DFT results

When Nb3V2B6 in Cmmm is calculated with r2SCAN, the stiffness coefficient c$_{11}$ is 596 GPa, the stiffness coefficient c$_{12}$ is 118 GPa, the stiffness coefficient c$_{13}$ is 155 GPa, the stiffness coefficient c$_{22}$ is 579 GPa, the stiffness coefficient c$_{23}$ is 161 GPa and the stiffness coefficient c$_{33}$ is 493 GPa.
We ran r2SCAN on Nd2CuO4-type La$_2$PdO$_4$ and found that its E$_{form}$ is -2.82 eV/atom.
We ran r2SCAN on LaGe3 in P63/mmc and found that its λ$_{dip}$ (reflectance) is 400 nm and its dip reflectivity R$_{dip}$ is 57 %.
When tetragonal MnPd$_{14}$Sn in P4/mmm is calculated with r2SCAN, the V$_{zz}$ at the Mn nucleus is -0.67 ×10²¹ V/m², the EFG asymmetry parameter η at the Mn site is 0.00, the magnitude of C$_Q$(Mn) is 5.36 MHz, the highest nuclear quadrupole resonance frequency of manganese is 1.61 MHz, the V$_{zz}$ at the Sn nucleus is -1.87 ×10²¹ V/m² and the EFG asymmetry parameter η at the Sn site is 0.00.
We ran r2SCAN on monoclinic CaSnGeO$_5$ in C2/c and found that its electron m* at 4° relative to the c axis is 0.35 mₑ, its electron mass parallel to the b-axis is 0.37 mₑ and its electron effective mass m* along a direction tilted 4° from the reciprocal axis a* is 0.38 mₑ.
We ran WC on the (100) orthorhombic Li$_4$CuNBr$_2$ surface in Immm (3.6-Å-thick slab) and found that its surface ionization potential (IP) is 4.19 eV.
When monoclinic Y$_3$FeTe in P2$_1$/m is calculated with r²SCAN+rVV10, the computed band gap is 0.00 eV.
We ran r2SCAN on monoclinic BiGaZrO$_5$ in C2/c and found that its NN Ga–O separation is 1.83 Å, its NN Zr–O separation is 2.05 Å and its NN Bi–O separation is 2.22 Å.
When hexagonal Zr$_5$Sb$_3$S in P6$_3$/mcm (temp. 300 K) is calculated with r2SCAN, the Λ$_{median}$ of heat-carrying phonons is 15 nm, the median heat-carrier speed is 2.2 km s⁻¹ and the median relaxation time τ of the heat carriers is 7.3 ps.
We ran r2SCAN on tetragonal Pd$_3$Pt$_2$Ag in P4/mmm and found that its 400–700 nm absorption cross section per volume of a sphere in water in the small-particle limit is 15 μm²/μm³ and its 700–1350 nm absorption cross section per volume of a sphere in water in the small-particle limit is 2.8 μm²/μm³.
We ran r2SCAN on the (101) tetragonal Bi$_2$O$_2$Se surface in I4/mmm (Bi termination above O) and found that its surface energy γ is 0.47 J/m^2.
When FrNiInF6 in Imma is calculated with r²SCAN+U, the ⟨μ$_{spin}$(Ni)⟩ including induced moments is 2 μ_B.
When rhombohedral AgCu$_8$ in R$\bar{3}$ is calculated with HSE06, the computed band gap is 0.00 eV.
We ran r2SCAN on rhombohedral LaPdGa$_2$ in R$\bar{3}$m and found that its magnitude of C$_Q$(Pd) is 24.5 MHz, its highest nuclear quadrupole resonance frequency of palladium is 7.34 MHz, its V$_{zz}$ at the Ga nucleus is 1.27 ×10²¹ V/m², its EFG asymmetry parameter η at the Ga site is 0.00, its magnitude of C$_Q$(Ga) is 5.23 MHz and its highest nuclear quadrupole resonance frequency of gallium is 2.62 MHz.
We ran HSE06 on tellurium vacancy hopping in rocksalt SrTe (q = +2) (remark: not checked against measurements) and found that its E$_{mig}$ for a single NN jump of 4.74 Å is 1.66 eV.
When orthorhombic ordered SnSe$_{0.75}$Te$_{0.25}$ in Cmmm ((010)-plane biaxial strain: -1.2%) is calculated with mBEEF, the average volume per atom is 27.8 Å³ per atom.